Within GFN1-xTB (tight binding), Co₃NiSi₈ [Pmmm] (+1% uniaxial strain parallel to [001]) is found to have a volume of 13.9 Å³ per atom.
Within r²SCAN, CeAuSn [P6₃mc] is found to have a formation energy of -0.90 eV per atom.
Within full matrix elements in PBEsol, on HSE06's bands, cadmium metagermanate ilmenite (carriers: electrons) is found to have an electron mobility from full matrix elements of 310 cm²/(V s).
Ti₂Pd₂Sn [P4/mbm] was studied in r²SCAN (remark: the magnetic order is undecided), where its largest atomic moment equals 0.09 μB, its magnetisation equals 0.03 T, its size of the spin polarisation at Fermi level equals 3 % and its lead of parallel spins over the best other order equals 1 meV per magnetic atom.
Within MS2, TiTaNbC₃ [I4mm] is found to have a density of states within about 0.2 eV of the Fermi level of 0.310 states/eV per atom.
Within a learned potential, harmonic, on a structure that the potential relaxed and DFT didn't, KNiSnO₄ [C2] is found to have a lowest optical phonon at Γ (negative if imaginary) by a learned potential of 79 cm⁻¹, a highest phonon at Γ without the LO shift by a learned potential of 618 cm⁻¹, a lowest phonon among the waves that double the cell (negative if imaginary) by a learned potential of 30 cm⁻¹, a most imaginary phonon (negative, or 0 if there is none) by a learned potential of 0 cm⁻¹, a top of the phonon spectrum by a learned potential of 641 cm⁻¹ and a mean phonon frequency by a learned potential of 357 cm⁻¹.
ordered Zr₀.₅Hf₀.₅C [P4/mmm] was studied in GGA-PBEsol, where its elastic constant C33 equals 524.4 GPa, its elastic constant C44 equals 163.9 GPa, its Poisson's ratio (Hill average) equals 0.205, its longitudinal speed of sound in a polycrystal equals 7.048 km/s, its transverse speed of sound in a polycrystal equals 4.292 km/s and its elastic Debye temperature equals 608.6 K.
Pd5Bi [P-62m] was studied in r²SCAN, where its calculated band gap equals 0.00 eV.